[r²SCAN] Zr₆ON₅ (#12): ε2 at 3 eV excluding the intraband (Drude) term = 2.1, ε2 at 5 eV excluding the intraband (Drude) term = 2.1
[r2SCAN+rVV10] La₄SbP₂O (#63): mean imaginary part of the interband dielectric function from 800 to 2500 nm = 5.1